Task: estimate the r2SCAN+rVV10 result for Rb₂SrCdBr₆ (P2₁/c, #14).
Answer: unit-cell volume (20 atoms) 689.4 Å³

Q: What does MACE-MPA-0 (machine-learned potential) give for orthorhombic perovskite ScVO₃?
A: The cell volume V is 215.7 Å³, the number of atoms in the cell is 20 and the volume per atom is 10.78 Å³.

Task: estimate the r2SCAN result for CoGe₇ (R-3m, #166).
Answer: conventional cell volume (hexagonal axes, Z = 6) 974.9 Å³ and volume per atom 20.31 Å³

Q: What does r2SCAN give for Pd₅InSe (P4/mmm, #123)?
A: The unit cell volume is 116.2 Å³ and the number of formula units Z is 1.